First-principles data

We ran r2SCAN+D3(BJ) on Hf2SnS4TeSe in Cm and found that its minimum first-shell coordination distance d_min of Te is 2.830 angstrom and its longest Te–neighbour distance in the first coordination sphere is 2.955 angstrom.